{"formula": "HfTaTi2O8", "sg": "Cmm2, no. 35", "xc": "PBEsol", "remark": "another spin order may be lower", "total spin moment [μB per formula unit]": 0.98}
{"formula": "Na2Ba", "sg": "P6_222, no. 180", "xc": "r²SCAN", "total spin moment [μB per formula unit]": 0.00}
{"formula": "Li2BiSbSe4", "sg": "P2/m, no. 10", "xc": "r²SCAN+rVV10", "total spin moment [μB per formula unit]": 0.00}
{"formula": "TaCoB2", "sg": "Pnma, no. 62", "xc": "r²SCAN", "total spin moment [μB per formula unit]": 0.00}
{"formula": "Li3N2", "sg": "Immm, no. 71", "xc": "r²SCAN", "total spin moment [μB per formula unit]": 0.00}
{"formula": "Ti3SnN", "sg": "P4/mmm, no. 123", "xc": "PBEsol", "remark": "the magnetic order is undecided", "total spin moment [μB per formula unit]": 0.91}
{"formula": "Rh2AgCu3", "sg": "P4/mmm", "xc": "HSE06", "remark": "another spin order may be lower", "total spin moment [μB per formula unit]": 2.41}
{"formula": "RuGaAl", "sg": "P4/mmm, no. 123", "xc": "r²SCAN", "total spin moment [μB per formula unit]": 0.00}
{"formula": "Ba2NdSbO6", "sg": "R-3", "xc": "r²SCAN", "remark": "4f moments left out", "total spin moment [μB per formula unit]": 0.00}
{"formula": "Ca4ScGa2AlO10", "sg": "P2_1/c, no. 14", "xc": "PBEsol", "total spin moment [μB per formula unit]": 0.00}
{"formula": "CrGeO3", "sg": "R-3, no. 148", "xc": "LDA", "total spin moment [μB per formula unit]": 0.00}
{"formula": "NaCu5S3", "sg": "P6322", "xc": "PBE", "total spin moment [μB per formula unit]": 0.00}